| Compound | Space group | Method | Result |
|---|---|---|---|
| Ag5In | Cmmm | DFT (r2SCAN) | worst-axis resistivity scaling figure of merit ρ_0 × λ 10.8 ×10⁻¹⁶ Ω m² |
| ZrPd6Sn | P4/mmm | DFT (r2SCAN) | worst-axis resistivity scaling figure of merit ρ_0 × λ 28.8 ×10⁻¹⁶ Ω m² |
| Hf2ZnAl3 | P6_3/mmc | DFT (r2SCAN) | worst-axis resistivity scaling figure of merit ρ_0 × λ 24.1 ×10⁻¹⁶ Ω m² |
| Sc4FeCo | P4/mmm | DFT (r2SCAN) | worst-axis resistivity scaling figure of merit ρ_0 × λ 28.2 ×10⁻¹⁶ Ω m²; degree of transport spin polarisation 76 % |
| HfPt7Ge2 | I4/mmm | DFT (r2SCAN) | worst-axis resistivity scaling figure of merit ρ_0 × λ 22.3 ×10⁻¹⁶ Ω m² |
| AgMn2GeTe4 | I-42m | r²SCAN+rVV10 | worst-axis resistivity scaling figure of merit ρ_0 × λ 823 ×10⁻¹⁶ Ω m²; degree of transport spin polarisation 46 % |
| Fe3RhIr2 | Cmmm | DFT (r2SCAN) | worst-axis resistivity scaling figure of merit ρ_0 × λ 61.6 ×10⁻¹⁶ Ω m² |
| Y2Co2Te | P6_3/mmc | DFT (r2SCAN) | worst-axis resistivity scaling figure of merit ρ_0 × λ 773 ×10⁻¹⁶ Ω m² |